DFT results

crystal	symmetry	method	imaginary part of the interband dielectric function at 3 eV	imaginary part of the interband dielectric function at 5 eV
CaAuGaAl2	I4mm	DFT-r2SCAN	15	5.2